Computed values

Sn2Pb4SeTe5 (space group P3m1, no. 156) | PET-OMat-S (machine-learned potential) | conventional cell volume (12 atoms) 405.8 Å³ | volume per atom 33.82 Å³
Ru2LaScO6 (space group C2/m, no. 12) | r2SCAN | unit cell volume 238.2 Å³ | number of atoms in the cell 20
ScAlTe3 (space group P21/m) | HSE06 | cell volume 331.7 Å³ | number of formula units Z 2
HgMg5STe5 (space group Pmm2, no. 25) | r2SCAN (remark: doubtful: two programs disagree under PBEsol) | cell volume V 381.7 Å³ | number of formula units Z 1
Al2CS (space group R3m) | PBE | unit cell volume (hexagonal axes) 189.0 Å³ | number of atoms in the cell 12 | volume per atom 15.75 Å³
TlRbO2 (space group P6_3/mmc, no. 194) | r²SCAN+rVV10 | cell volume V (Z = 2) 132.0 Å³
ReNa5O6 (space group C2/m, no. 12) | r²SCANh | conventional cell volume (Z = 2) 282.0 Å³ | volume per atom 11.75 Å³
CuNiTiSi2 (space group I-4m2, no. 119) | LDA | cell volume (10 atoms) 125.6 Å³
PbCo (space group C2/m, no. 12) | r2SCAN | unit cell volume (Z = 8) 285.6 Å³
WTe2 (space group Pnma, no. 62) | r²SCAN+rVV10 | volume of the unit cell (Z = 4) 316.3 Å³
Al2YLaO6 (space group R32, no. 155) | r²SCAN+D3(BJ) | volume of the unit cell (hexagonal axes, 30 atoms) 313.3 Å³
Sc2MnNiO6 (space group P21/c) | PBE+U | unit cell volume 204.0 Å³ | number of formula units Z 2